orthorhombic SrLa$_{2}$TiN$_{4}$ [#63] / r²SCAN / cell volume 566.4 Å³ / number of formula units Z 4
orthorhombic C$_{2}$N$_{2}$Se$_{3}$ [#62] / r2SCAN+D3(BJ) / unit cell volume 590.1 Å³ / number of formula units Z 4 / volume per atom 21.07 Å³
rock-salt LaSb [#225] / r2SCAN+D4 / unit cell volume (Z = 4) 280.0 Å³
monoclinic TaTiS$_{2}$Se$_{2}$ [#12] / PBE+D3(BJ) / unit cell volume 236.1 Å³ / number of formula units Z 2 / volume per atom 19.68 Å³